Compound  Symmetry  Functional  Result
Sc₃ZnN  R3̄c, No. 167  r²SCAN  imaginary part of the dielectric constant due to interband transitions at 3 eV 13; imaginary part of the dielectric constant due to interband transitions at 5 eV 7.6
HfTi₂Bi  P4/mmm, No. 123  r²SCAN  imaginary part of the dielectric constant due to interband transitions at 3 eV 18; imaginary part of the dielectric constant due to interband transitions at 5 eV 10
TaNiRh  P6₃/mmc, No. 194  r²SCAN  imaginary part of the dielectric constant due to interband transitions at 3 eV 25; imaginary part of the dielectric constant due to interband transitions at 5 eV 13
SrCo₂Ga  R3̄m, No. 166  r²SCAN  imaginary part of the dielectric constant due to interband transitions at 0.5 eV 3.9; imaginary part of the dielectric constant due to interband transitions at 0.75 eV 7.1; imaginary part of the dielectric constant due to interband transitions at 1 eV 12; imaginary part of the dielectric constant due to interband transitions at 1.25 eV 22; imaginary part of the dielectric constant due to interband transitions at 1.5 eV 22; imaginary part of the dielectric constant due to interband transitions at 2 eV 13
Cu3V4O12  Im-3  r2SCAN+U  imaginary part of the dielectric constant due to interband transitions at 0.5 eV 30; imaginary part of the dielectric constant due to interband transitions at 0.75 eV 11; imaginary part of the dielectric constant due to interband transitions at 1 eV 3.9; imaginary part of the dielectric constant due to interband transitions at 1.25 eV 2.2; imaginary part of the dielectric constant due to interband transitions at 1.5 eV 2.9; imaginary part of the dielectric constant due to interband transitions at 2 eV 8.1
IrZn₂  P4/mmm, No. 123  r²SCAN  imaginary part of the dielectric constant due to interband transitions at 0.5 eV 35; imaginary part of the dielectric constant due to interband transitions at 0.75 eV 27; imaginary part of the dielectric constant due to interband transitions at 1 eV 15; imaginary part of the dielectric constant due to interband transitions at 1.25 eV 9.7; imaginary part of the dielectric constant due to interband transitions at 1.5 eV 7.1; imaginary part of the dielectric constant due to interband transitions at 2 eV 6.0
LaZn5Al7  Imm2  r²SCAN  imaginary part of the dielectric constant due to interband transitions at 3 eV 13; imaginary part of the dielectric constant due to interband transitions at 5 eV 3.7
Ti2Cu3Al  P63/mmc  r²SCAN  imaginary part of the dielectric constant due to interband transitions at 3 eV 9.1; imaginary part of the dielectric constant due to interband transitions at 5 eV 6.9